compound	symmetry	functional	result
SrCu2Sb2	P4/nmm, #129	MACE-MPA-0 (machine-learned potential)	conventional cell volume (Z = 2) 229.9 Å³; volume per atom 22.99 Å³
UOI4	I4/m	r2SCAN+rVV10	conventional cell volume 440.3 Å³; number of formula units Z 2
Tl2SiSe3	P-1, #2	DFT-r2SCAN	conventional cell volume 360.5 Å³; number of formula units Z 2
Zr2NiS4	Cm, #8	N12	conventional cell volume (Z = 2) 259.4 Å³
C6H4FNO	P2_1, #4	PET-MAD-S 1.6+D3(BJ) (machine-learned potential)	conventional cell volume (Z = 2) 291.8 Å³
IrAu8	I4/mmm	PET-MAD-S 1.6 (machine-learned potential)	conventional cell volume (18 atoms) 310.0 Å³; volume per atom 17.22 Å³
Mn3FeGe2	Ibam, #72	DFT-r2SCAN	conventional cell volume 349.7 Å³; number of formula units Z 4; volume per atom 14.57 Å³
ordered GaP0.6As0.4	R3m, #160	DFT-PBEsol	conventional cell volume (hexagonal axes, 30 atoms) 632.5 Å³; volume per atom 21.08 Å³
CaMnCr4Se8	F-43m, #216	DFT-PBEsol	conventional cell volume 1234 Å³; number of atoms in the cell 56
β-acetonitrile (C2H3N)	Cmc21	PET-OMat-S+D3(BJ) (machine-learned potential)	conventional cell volume 232.3 Å³; number of atoms in the cell 24; volume per atom 9.680 Å³
cubic zinc monoselenide	-	PBE+D3	conventional cell volume 186.9 Å³; number of atoms in the cell 8
Ni3Al	Fm-3m	DFT (LDA)	conventional cell volume 169.9 Å³; number of atoms in the cell 16; volume per atom 10.62 Å³
zirconium(IV) silicate	R-3m, #166	PET-OMat-S (machine-learned potential)	conventional cell volume (hexagonal axes) 822.6 Å³; number of formula units Z 6
In3BSb4	I-42m, #121	DFT-r2SCAN	conventional cell volume (16 atoms) 480.7 Å³; volume per atom 30.04 Å³
Cu2MnIn	Fm-3m, #225	optB86b-vdW	conventional cell volume (16 atoms) 232.3 Å³; volume per atom 14.52 Å³
ZnZr3	P-6m2, #187	DFT-PBEsol	conventional cell volume 82.35 Å³; number of atoms in the cell 4